Computed values

We ran r2SCAN+U on NdMn2O5 [Pbam] and found that its ΔE to next VB (same spin) is 0.00 eV.
We ran DFT (r2SCAN) on CaHfIrO6 [P-31c] and found that its ΔE to next VB (same spin) is 0.00 eV.
When Ba2UPuO6 [I4/m] is calculated with r2SCAN+U, the ΔE to next VB (same spin) is 0.06 eV and the splitting between the highest spin-up and highest spin-down valence states is 2.86 eV.
When NH4NaNi3(P2O7)2·2H2O [C2/c] is calculated with r2SCAN+U, the ΔE to next VB (same spin) is 0.06 eV.
We ran DFT (r2SCAN) on Pd2AuF8 [C2/m] and found that its ΔE to next VB (same spin) is 0.19 eV.
We ran DFT (r2SCAN) on Ce3MgAlS7 [P63] and found that its ΔE to next VB (same spin) is 0.00 eV and its splitting between the highest spin-up and highest spin-down valence states is 1.28 eV.
When Cs4AmO5 [I4] is calculated with DFT (r2SCAN), the ΔE to next VB (same spin) is 0.00 eV.
When Cs3Ce2PuTe6 [C2/m] is calculated with r2SCAN+rVV10, the ΔE to next VB (same spin) is 0.00 eV and the splitting between the highest spin-up and highest spin-down valence states is 0.83 eV.
We ran r2SCAN+rVV10 on C14H18CoN12O8 [P-1] and found that its ΔE to next VB (same spin) is 0.03 eV and its splitting between the highest spin-up and highest spin-down valence states is 0.37 eV.
When Li2RhCl6 [P21/c] is calculated with DFT (r2SCAN), the ΔE to next VB (same spin) is 0.00 eV.
When LiBi2MnO6 [R3] is calculated with r2SCAN+U, the ΔE to next VB (same spin) is 0.05 eV.
We ran r2SCAN+U on CuNi3O4 [Cmmm] and found that its ΔE to next VB (same spin) is 1.22 eV.
We ran r2SCAN+rVV10 on Nb3I7Cl [P3m1] and found that its ΔE to next VB (same spin) is 0.64 eV.
We ran DFT (r2SCAN) on MgIrF6 [P312] and found that its ΔE to next VB (same spin) is 0.00 eV.
We ran r2SCAN+rVV10 on C18H32Cl2CoN12O4 [P-1] and found that its ΔE to next VB (same spin) is 0.06 eV and its splitting between the highest spin-up and highest spin-down valence states is 0.42 eV.
When Na6CoF8 [Fm-3m] is calculated with r2SCAN+U, the ΔE to next VB (same spin) is 0.00 eV and the splitting between the highest spin-up and highest spin-down valence states is 0.74 eV.